Computed values

Compound  Space group  Method  Result
Cd7BeS6Se2  P3m1  GGA-PBEsol  unit cell volume (Z = 1) 385.4 Å³
Ba2AuP  Fm-3m  r²SCAN  conventional cell volume 489.7 Å³; number of formula units Z 4
RbAlTiO4  Cm  r²SCAN  conventional cell volume (Z = 2) 257.0 Å³
Fe6GaGe  P-6m2  N12  volume of the unit cell (Z = 1) 91.94 Å³
CaZnGa2  R-3m  LDA  unit cell volume (hexagonal axes) 231.5 Å³; number of atoms in the cell 12
Ta2VFe2Co  C2/m  PET-OMat-S (machine-learned potential)  cell volume V (12 atoms) 159.4 Å³; volume per atom 13.28 Å³
AgAlSnS4  P4_322  r²SCAN  conventional cell volume 578.5 Å³; number of atoms in the cell 28
FeB2  R-3m  r²SCAN  unit cell volume (hexagonal axes) 70.56 Å³; number of formula units Z 3